ScGaAlN3 in I4mm, -1.6% uniaxial strain along [001]
functional: PBEsol on HSE06 bands with spin–orbit coupling
electron mobility averaged over all directions at 300 K: 151.9 cm²/(V s)
electron mobility parallel to the applied stress at 300 K: 2.057 cm²/(V s)
average electron mobility perpendicular to the stress at 300 K: 226.8 cm²/(V s)
orientation-averaged mobility of holes at 300 K: 115.4 cm²/(V s)
μh along the stress axis at 300 K: 66.55 cm²/(V s)
300 K mobility of holes averaged over directions perpendicular to the stress: 139.8 cm²/(V s)